First-principles data

According to r²SCAN+rVV10, BiAg2Ca2Sb in Pm, monoclinic has an energy above hull of 51 meV/atom, a cohesive energy of 3.36 eV/atom, a states at Fermi level of 0.003 per eV per atom, an unenhanced Sommerfeld coefficient of 0.048 mJ/(mol K²), a density of 6.56 g/cm³ and a formation energy with spin-orbit coupling of -0.664 eV/atom. At the DFT-r2SCAN level, Nb3SnSe6 in P6_3/mcm, hexagonal shows an energy above hull of 0.0 meV/atom, a cohesive energy of 4.71 eV/atom, a states at Fermi level of 0.34 per eV per atom, an unenhanced Sommerfeld coefficient of 8.1 mJ/(mol K²), a density of 6.01 g/cm³ and a formation energy with spin-orbit coupling of -0.932 eV/atom.